NbCd3 [#221] by HSE06 hybrid DFT => conventional cell volume (4 atoms) 78.39 Å³
RbCaFe2I8 [#1] by r2SCAN+U+rVV10 => unit cell volume (Z = 1) 492.1 Å³, volume per atom 41.01 Å³
SnO2 [#137] by PET-OMat-S (machine-learned potential) => conventional cell volume (Z = 2) 71.53 Å³, volume per atom 11.92 Å³
HfTi2SiO8 [#6] by MACE-MPA-0 (machine-learned potential) => unit cell volume 125.7 Å³, number of atoms in the cell 12
WSSe [#164] by rev-vdW-DF2 => unit cell volume (6 atoms) 117.2 Å³, volume per atom 19.54 Å³
ScZr2B2N2 [#166] by r2SCAN meta-GGA => unit cell volume (hexagonal axes) 233.3 Å³, number of atoms in the cell 21
K3BO3 [#63] by DFT (PBE) => cell volume 551.0 Å³, number of atoms in the cell 28
MoCu6Al [P4/mmm] by r2SCAN+rVV10 => conventional cell volume 98.94 Å³, number of atoms in the cell 8